Computed values

1. Ba2VF8 [#12]: r2SCAN+U volume per atom 15.4 Å3/atom
2. Cs2Ca2PAs [I-4m2]: MACE-MPA-0 (machine-learned potential) volume per atom 35.4 Å3/atom
3. Hf3Rh2PdAl3 [#189]: r²SCAN volume per atom 17.0 Å3/atom
4. Rb2MgZr2Te6 [#12]: r2SCAN+rVV10 volume per atom 35.8 Å3/atom